Ta$_2$Nd$_2$O$_7$Cl$_2$ (C2/m), at a temperature of 300 K / r2SCAN / size of cubic forces relative to harmonic forces in per cent for classical thermal motion: 13 / four-phonon percentage of the total scattering rate of heat-carrying phonons: 5 / off-diagonal contribution to lattice thermal conductivity in percent: 5
Cu$_3$CaO$_4$ (Pm-3n), at a temperature of 300 K / r2SCAN / size of cubic forces relative to harmonic forces in per cent for classical thermal motion: 19 / four-phonon percentage of the total scattering rate of heat-carrying phonons: 4 / off-diagonal contribution to lattice thermal conductivity in percent: 4